{"formula": "N6PZr3", "sg": "Cmc21, orthorhombic", "xc": "DFT-r2SCAN", "K_0 [GPa]": 208}